According to DFT-r2SCAN, La$_{7}$Rh$_{2}$Ge$_{2}$ (Imm2) has a principal EFG component V$_{zz}$ at the Ge site of 4.35 ×10²¹ V/m², an EFG asymmetry (Ge) of 0.67, a magnitude of C$_{Q}$(Ge) of 20.6 MHz and a max. NQR freq. (Ge) of 3.30 MHz.

At the DFT-r2SCAN level, SrAgZn (Imm2) shows a principal EFG component V$_{zz}$ at the Ag site of 4.46 ×10²¹ V/m², an EFG asymmetry (Ag) of 0.08, a principal EFG component V$_{zz}$ at the Zn site of 0.74 ×10²¹ V/m², an EFG asymmetry (Zn) of 0.18, a magnitude of C$_{Q}$(Zn) of 2.18 MHz and a max. NQR freq. (Zn) of 0.650 MHz.

At the r2SCAN+U level, Ba$_{2}$GdPuO$_{6}$ (Fm$\bar{3}$m) shows a principal EFG component V$_{zz}$ at the Ba site of 0.006 ×10²¹ V/m², an EFG asymmetry (Ba) of 0.00, a magnitude of C$_{Q}$(Ba) of 0.036 MHz, a max. NQR freq. (Ba) of 0.018 MHz, a principal EFG component V$_{zz}$ at the Gd site of 0.00 ×10²¹ V/m² and a principal EFG component V$_{zz}$ at the O site of 0.39 ×10²¹ V/m².

According to r2SCAN+U, nickel ultraphosphate (P2$_{1}$/c) has a principal EFG component V$_{zz}$ at the Ni site of -1.51 ×10²¹ V/m², an EFG asymmetry (Ni) of 0.35, a magnitude of C$_{Q}$(Ni) of 5.93 MHz and a max. NQR freq. (Ni) of 3.02 MHz.